Computed values

According to r2SCAN+rVV10, monoclinic Ag2Na3RbAs2 [Pm, No. 6] has an electron mass parallel to the b-axis of 0.16 m_e, an electron effective mass at 19° from the normal to the ab plane of 0.30 m_e and a me* at 19° from a of 0.44 m_e. According to r2SCAN+rVV10, Rb2AgTaS4 [Fddd] has an effective electron mass in the a direction of 1.7 m_e, an electron effective mass along the c axis of 3.2 m_e and an electron mass parallel to the b-axis of 4.7 m_e. At the r2SCAN level, β-V2Pb3O8 shows an electron effective mass me* at 12° from c of 1.8 m_e, an electron mass parallel to the b-axis of 2.9 m_e and a conduction-band effective mass 12° off the bc-plane normal of 4.8 m_e. According to r2SCAN+U+rVV10, trigonal Co2KCs3Cl8 [P-3m1, No. 164] has an electron effective mass in the ab plane of 32 m_e and an electron effective mass along the c axis of 18 m_e. At the r2SCAN level, tetragonal InGe2NbO8 [I-4m2, No. 119] shows an electron effective mass in the ab plane of 1.6 m_e and an electron effective mass along the c axis of 2.1 m_e. According to r2SCAN, Sc2O2(SeO3) [P21/c] has a conduction-band effective mass 7° off the bc-plane normal of 1.2 m_e, an electron effective mass me* at 7° from c of 2.5 m_e and an electron mass parallel to the b-axis of 7.0 m_e. According to r2SCAN+rVV10, triclinic C22H18N4O6 [P-1, No. 2] has an electron m* at 17° relative to [1−1−1] of 1.9 m_e, an electron m* at 18° relative to [110] of 2.8 m_e and an electron m* at 20° relative to [101] of 5.2 m_e. According to r2SCAN+rVV10, triclinic C20H20N6NiO10 [P-1, No. 2] has a conduction-band effective mass 10° off the bc-plane normal of 4.5 m_e and a me* at 10° from b of 10 m_e. At the r2SCAN level, CuWO4 [P-1] shows an electron m* at 16° relative to [1−10] of 11 m_e and an electron effective mass along the c axis of 30 m_e. According to r2SCAN+rVV10, Cs3BaSr2Br9 [P-3m1] has an electron effective mass in the ab plane of 0.43 m_e and an electron effective mass along the c axis of 0.39 m_e. According to r2SCAN, KCuPuS3 [Cmcm] has an effective electron mass in the a direction of 4.2 m_e and an electron effective mass along the c axis of 6.2 m_e. At the r2SCAN level, tetragonal AlGaZnSe4 [I-4, No. 82] shows an electron effective mass in the ab plane of 0.20 m_e and an electron effective mass along the c axis of 0.24 m_e. In the lab, SiO2 (amorphous) shows an electron mass of 0.5 m_e (film, tunnelling effective mass, thermally grown thin oxide, Fowler-Nordheim tunnelling). At the r2SCAN level, monoclinic SiO2 [C2/c, No. 15] shows an electron effective mass me* at 4° from c of 0.60 m_e, a conduction-band effective mass 4° off the bc-plane normal of 0.63 m_e and an electron mass parallel to the b-axis of 0.64 m_e. At the r2SCAN level, CsCuH2 [R-3m] shows an electron effective mass in the ab plane of 1.1 m_e and an electron effective mass along the c axis of 0.60 m_e. According to r2SCAN, monoclinic Au2MgF8 [P21/c, No. 14] has an electron m* at 29° relative to [101] of 0.98 m_e and an electron m* at 8° relative to [10−1] of 2.4 m_e. According to r2SCAN+rVV10, K3CeU2Te6 [C2/m] has an electron mass parallel to the b-axis of 7.8 m_e, a conduction-band effective mass 3° off the bc-plane normal of 8.0 m_e and an electron effective mass me* at 3° from c of 10 m_e. According to r2SCAN, monoclinic Al2GaLi3O6 [C2/m, No. 12] has an electron effective mass at 2° from the normal to the ab plane of 0.81 m_e and an electron effective mass perpendicular to that direction of 0.47 m_e. According to r2SCAN+rVV10, Ti3TeS8 [R-3m] has an electron effective mass in the ab plane of 0.55 m_e and an electron effective mass along the c axis of 2.4 m_e. At the r2SCAN+rVV10 level, Rb2AsH [Cmcm] shows an electron effective mass along the c axis of 0.26 m_e, an effective electron mass in the a direction of 0.26 m_e and an electron mass parallel to the b-axis of 0.45 m_e. According to r2SCAN+rVV10, monoclinic C13H9N5O5Zn [C2/c, No. 15] has an electron effective mass me* at 2° from c of 3.1 m_e and an electron mass parallel to the b-axis of 28 m_e. At the r2SCAN level, monoclinic RuZnLiNa3O6 [C2, No. 5] shows an effective electron mass in the a direction of 1.7 m_e, an electron mass parallel to the b-axis of 11 m_e and an effective electron mass along c* of 12 m_e. According to r2SCAN+rVV10, monoclinic AcSm2K3Te6 [C2/m, No. 12] has an electron mass parallel to the b-axis of 0.43 m_e, a me* at 6° from a of 0.46 m_e and an electron effective mass at 6° from the normal to the ab plane of 0.70 m_e. According to r2SCAN+rVV10, rhombohedral HfDy3Rb3S8 [R-3m, No. 166] has an electron effective mass in the ab plane of 0.50 m_e and an electron effective mass along the c axis of 1.2 m_e. According to r2SCAN, CaCr2S4 [Imma] has an electron mass parallel to the b-axis of 0.39 m_e, an effective electron mass in the a direction of 0.44 m_e and an electron effective mass along the c axis of 1.4 m_e. At the r2SCAN+rVV10 level, triclinic C11H6F5NO2 [P-1, No. 2] shows an electron effective mass me* at 16° from c of 0.84 m_e and a conduction-band effective mass 17° off the bc-plane normal of 3.6 m_e. According to r2SCAN+U+rVV10, monoclinic NiAgCl4 [P2/m, No. 10] has an electron mass parallel to the b-axis of 1.1 m_e, an electron effective mass along the c axis of 1.8 m_e and an electron effective mass perpendicular to the bc plane of 22 m_e. At the r2SCAN level, monoclinic Bi2Sr2O2Se3 [C2/m, No. 12] shows an electron mass parallel to the b-axis of 0.16 m_e, a conduction-band effective mass 19° off the bc-plane normal of 0.54 m_e and an electron effective mass me* at 19° from c of 5.0 m_e. At the r2SCAN level, orthorhombic YGd3O6 [Cmc21, No. 36] shows an electron effective mass along the c axis of 3.0 m_e, an effective electron mass in the a direction of 4.2 m_e and an electron mass parallel to the b-axis of 6.1 m_e. At the r2SCAN level, K3NpO4(O2) [P21/c] shows an effective electron mass in the a direction of 23 m_e. According to r2SCAN, tetragonal AlHg2CuS4 [I-4, No. 82] has an electron effective mass in the ab plane of 0.12 m_e and an electron effective mass along the c axis of 0.15 m_e. According to r2SCAN+rVV10, tetragonal Hg2SiTe4 [I-42m, No. 121] has an electron effective mass in the ab plane of 0.11 m_e and an electron effective mass along the c axis of 0.40 m_e. According to r2SCAN+rVV10, monoclinic C4H12CuN10O2 [P21/c, No. 14] has a me* at 2° from a of 15 m_e.